DFT results

r²SCAN gives cobalt silicide (Co<sub>3</sub>Si) (P6<sub>3</sub>/mmc) a cell volume V (8 atoms) of 84.72 Å³.